Compound & Space group & Theory & Effective density of valence states at 300 K [per cm³] & Distance to the next valence band of its spin [eV] & Distance to the valence top of the other spin [eV] \\
\hline
pyrochlore-type Zr$_{2}$Am$_{2}$O$_{7}$ & - & r2SCAN & 5.3e+20 & 0.00 & 2.30 \\
CoAc$_{3}$O$_{6}$ & Cmc2$_{1}$, no. 36 & r2SCAN+U & 3.1e+20 & 0.00 & 0.31 \\